DFT results

We ran r2SCAN+SOC on electrons in Pb2OF2 [P42/nmc] and found that its Seebeck coefficient (1e+18 cm⁻³ doping, 900 K) is -579 μV K⁻¹, its Seebeck coefficient (1e+19 cm⁻³ doping, 900 K) is -382 μV K⁻¹, its Seebeck coefficient (1e+20 cm⁻³ doping, 900 K) is -194 μV K⁻¹ and its Seebeck coefficient (1e+21 cm⁻³ doping, 900 K) is -62 μV K⁻¹.
When monoclinic MgBaGeSe4 [P2_1/m] is calculated with r2SCAN+rVV10, the nearest-neighbour bond length d(Ge–Se) is 2.33 Å, the nearest-neighbour bond length d(Mg–Se) is 2.57 Å and the nearest-neighbour bond length d(Ba–Se) is 3.21 Å.
When tetragonal ordered Mg0.75Zn0.25O [I4/mmm] is calculated with r2SCAN, the computed electronic band gap is 3.18 eV.
When ScTe [P4/nmm] is calculated with r2SCAN+rVV10, the absorptive part of the interband relative permittivity at 0.5 eV is 17, the absorptive part of the interband relative permittivity at 0.75 eV is 21, the absorptive part of the interband relative permittivity at 1 eV is 11, the absorptive part of the interband relative permittivity at 1.25 eV is 7.1, the absorptive part of the interband relative permittivity at 1.5 eV is 6.3 and the absorptive part of the interband relative permittivity at 2 eV is 3.9.
We ran HSE06 on Ag on In's site in amorphous In2O3 (mean over sites) (remark: this method failed its lab check; a learned potential made the glass) and found that its charge-state transition level (0/-) referenced to the VBM is 1.47 eV and its charge-state transition level (0/-) under the CBM is 0.65 eV.
When orthorhombic La4BaS6 [Cmcm] is calculated with r2SCAN+rVV10, the nearest-neighbour bond length d(La–S) is 2.77 Å and the nearest-neighbour bond length d(Ba–S) is 3.07 Å.
When triclinic C28H30MnN6O8S2 [P-1] is calculated with r2SCAN+rVV10, the ΔE_hull is 219 meV per atom, the E_coh per atom is 4.89 eV/atom and the crystal density is 1.53 g/cm^3.
When RhBiSe [P213] (+3% biaxial strain in the (111) plane, other dimensions held) is calculated with r2SCAN (remark: doubtful: two programs disagree under PBEsol), the energy relative to the unstrained structure is 27.41 meV per atom.